DFT results

According to the study of a defect (r²SCAN, against HSE06's band edges, with one trapped carrier's self-interaction removed), the Pb_Bi defect in YBi₂O₄I (P4/mmm) has a defect formation energy for a midgap Fermi level, minimized over the allowed atomic chemical potentials of 0.31 eV.